SrAg₂S₂ [#139] by r2SCAN => calculated band gap 1.12 eV
Er₂PbC [#194] by r2SCAN (remark: 4f levels left out) => calculated band gap 0.00 eV
Mg₂Sc₆O [#225], -4.5% biaxial strain in the (110) plane, other dimensions held by HSE12s => calculated band gap 0.00 eV
Hf₂Nb₂WC₅ [#160] by vdW-DF-cx => calculated band gap 0.00 eV
Ba₂SrSeO₆ [#225] by HSE06 => calculated band gap 4.57 eV
Ba₄Ta₂O₉ [#176], +2.4% uniaxial strain along [1-100] by HSE06 => calculated band gap 5.54 eV
L12 TiPd₃, -2.4% uniaxial strain along [111] by PBEsol => calculated band gap 0.00 eV
Co₃Te₈ [#148] by HSE06 => calculated band gap 0.00 eV